Calculations on CeGePt₂Si in P4/nmm, No. 129 with DFT (r2SCAN) yield a DOS(EF) (with SOC) of 0.62 per eV per atom.

Calculations on InGa3NP2As in Pmm2 (-3% biaxial strain in the (001) plane) with CAM-B3LYP yield a computed VBM–CBM gap of 3.14 eV.

Calculations on O₆Pb₂Rb₂Te in C2/m, No. 12 with DFT (r2SCAN) yield an E_hull of 66 meV/atom, a cohesive energy (E_coh) of 3.76 eV/atom, a volumetric mass density of 6.27 g/cc and an E_form (SOC) of -1.295 eV/atom.

Calculations on LaZr₃ in P4/mmm, No. 123 with DFT (r2SCAN) yield a volumetric mass density of 6.543 g/cc, a mean distance to the closest neighbouring atom of 3.191 Å, a unit-cell parameter a of 3.240 Å, a unit-cell parameter c of 9.976 Å and an avg. NN distance at the La site (12 neighbors) of 3.487 Å.

Calculations on CoSe₃TlZr in P2₁/m, No. 11 with r2SCAN+rVV10 yield a first-neighbor distance r(Co–Se) of 2.41 Å, a first-neighbor distance r(Zr–Se) of 2.62 Å and a first-neighbor distance r(Tl–Se) of 3.17 Å.

Calculations on Al₅LaNi₂ in Immm, No. 71 with DFT (r2SCAN) yield a √⟨u_a²⟩ of Al at 298 K of 0.079 Å, a √⟨u_b²⟩ of Al at 298 K of 0.076 Å and a u_rms of Al along c at 298 K of 0.087 Å.

Calculations on F vacancy in LiAuF4 in C2/c (site 8f at 0.13 0.34 0.18, in the growth that favours it most) with r2SCAN with HSE06 band edges yield a charge-state +1 formation energy (EF at the VB maximum) of -0.50 eV, a charge-state 0 formation energy (EF at the VB maximum) of 1.35 eV and a charge-state -1 formation energy (EF at the VB maximum) of 5.16 eV.

Calculations on Sr3YFeO6 in R-3c with r2SCAN+U yield an EFG Vzz (Y) of -17.4 ×10²¹ V/m², an Y quadrupolar asymmetry parameter ηQ of 0.00, an EFG Vzz (O) of 2.32 ×10²¹ V/m², an O quadrupolar asymmetry parameter ηQ of 0.55, an O quadrupolar coupling magnitude of 1.44 MHz and a maximum oxygen nuclear quadrupole resonance (NQR) frequency of 0.410 MHz.

With MACE-MPA-0 (machine-learned potential), we obtain for AsBiCa₂K₂ in P4mm, No. 99 a mean atomic volume of 36.5 Å3/atom.

Calculations on a (113̄)-oriented surface of ordered Hf₀.₈₇₅Zr₀.₁₂₅O₂ in P1̄, No. 2 with DFT (r2SCAN) yield an E_vac − E_VBM of 6.84 eV.

With DFT (r2SCAN), we obtain for ScZn in Pnma, No. 62 a product of resistivity and electron mean free path along the least favourable axis of 36.3 ×10⁻¹⁶ Ω m² and a degree of spin polarization of the current of -13 %.

Calculations on LaPtZnGa2 in Imm2 with DFT (r2SCAN) yield a mean atomic volume of 19.8 Å3/atom.

With DFT (PBEsol), we obtain for L12 MnNi₃ (uniaxially strained by -1% along [110]) (remark: without LO-TO splitting) an ω_max(Γ) of 306 cm⁻¹.

With r2SCAN+rVV10, we obtain for an Al(110)/ZnGeP₂(101) stack (remark: this method failed a lab check: work of separation) a work per unit area to separate the interface into two free surfaces of 1.31 J/m^2.

Calculations on the Ag vacancy in AgBaScSe₃ in P2₁/m, No. 11 with DD-RSH-CAM yield an acceptor ionization energy (0/-) of 0.03 eV and a trap depth Ec − Et (0/-) of 1.72 eV.

With r2SCAN+rVV10, we obtain for As₂Te₆Ti in C2/m, No. 12 a Te 5s orbital occupancy per atom of 1.9, a DOS-weighted average of E − EF over occupied Te 5s states of -10.82 eV, a Te 5p orbital occupancy per atom of 4.2 and a DOS-weighted average of E − EF over occupied Te 5p states of -2.43 eV.